| compound | symmetry | method | result |
|---|---|---|---|
| Ba2Cu3ScO6 | P4/mmm | HSE06 | maximum absolute local magnetic moment on Cu (atomic-sphere integration) 0.67 Bohr magnetons |
| CuAl | Pm-3m | r2SCAN+rVV10, from the Fermi surface | average unscreened plasma frequency 7.28 eV |